First-principles data

* Cmm2 V₂MoO₈(010) on top of Pm3̄m cesium lead chloride (110): r2SCAN+rVV10 work of interfacial separation 0.30 J m-2, smallest cross-interface atomic separation 2.46 Å
* Ti-terminated calcium titanate (010) with a CuZn(110) overlayer: r2SCAN+rVV10 (remark: this method failed a lab check: a work of adhesion's change between two substrates) work of separation (WoS) 0.91 J m-2, adhesion work (no more than twice the surface energy of the metal) 0.91 J m-2, θc 116 degrees
* I4/mmm Ba2ZrS4(001) on P-1 Mg2V2O7(010): r2SCAN+rVV10 work of interfacial separation 0.762 J m-2, smallest cross-interface atomic separation 2.48 Å, interfacial dipole -0.975 eV
* Fm3̄m gold(100) on top of Pbcn rhodium(III) sulfide (100): r2SCAN+rVV10 (remark: this method failed a lab check: work of separation) work of interfacial separation 1.43 J m-2
* Pnma SrSnO3(010) on P21/c Ca3WO6(001): r2SCAN+rVV10 work of interfacial separation 3.15 J m-2, smallest cross-interface atomic separation 1.98 Å, interfacial dipole 1.15 eV
* Ir(111) on ZnTiO3(0001) (ilmenite structure): r2SCAN+rVV10 (remark: this method failed a lab check: a work of adhesion's change between two substrates) work of separation (WoS) 1.19 J m-2, adhesion work (no more than twice the surface energy of the metal) 1.19 J m-2, θc 126 degrees
* Cmc2₁ dicesium trisulfide (110) on top of P4₂/mnm tin dioxide (110): r2SCAN+rVV10 work of interfacial separation 0.647 J m-2, smallest cross-interface atomic separation 2.70 Å, interfacial dipole -2.56 eV
* P-3m1 SrZn2P2(0001) on Pm-3m BaZrO3(100): r2SCAN+rVV10 work of interfacial separation 0.867 J m-2, smallest cross-interface atomic separation 2.05 Å, interfacial dipole 1.26 eV
* Pna21 ZnGeN2(010) on P42/nmc HfO2(100): r2SCAN+rVV10 work of interfacial separation 1.50 J m-2, smallest cross-interface atomic separation 1.72 Å, interfacial dipole 1.47 eV
* Fm3̄m magnesium oxide (100) on top of P4/nmm BaZrN₂(001): r2SCAN+rVV10 work of interfacial separation 0.700 J m-2, smallest cross-interface atomic separation 2.32 Å, interfacial dipole 1.77 eV
* Fm-3m Au(110) on Cc BiScO3(010): r2SCAN+rVV10 (remark: this method failed a lab check: work of separation) work of interfacial separation 1.04 J m-2
* P6/mmm YGa2(0001) on P63mc AlN(0001)A, fit 3: r2SCAN+rVV10 (remark: this method failed a lab check: work of separation) work of interfacial separation 3.11 J m-2
* Pnma palladium monogermanide (111) on top of Pbam Y₄C₅(010), coincidence cell 2: r2SCAN+rVV10 work of interfacial separation 2.76 J m-2, smallest cross-interface atomic separation 2.10 Å, V_CPD 1.44 eV
* Fd3̄m NdPt₂(100) on top of Fm3̄m yttrium monoselenide (100): r2SCAN+rVV10 work of interfacial separation 1.78 J m-2, smallest cross-interface atomic separation 2.62 Å, V_CPD 1.62 eV
* P63mc CdSe(10-10) on Fm-3m Rb2PbCl6(111): r2SCAN+rVV10 work of interfacial separation 0.36 J m-2, smallest cross-interface atomic separation 2.21 Å, interfacial dipole 0.08 eV
* Si-terminated ruthenium monosilicide (111) with a lithium(110) overlayer: r2SCAN+rVV10 work of separation (WoS) 2.38 J m-2, adhesion work (no more than twice the surface energy of the metal) 1.10 J m-2, θc 0 degrees, equilibrium interface separation deq 1.43 Å